Simulation summary

Crystal, Space group, Functional, Energy above hull [meV/atom], Density [g/cm³]
AcNpO4, C2/c, r²SCAN+U, 36, 9.29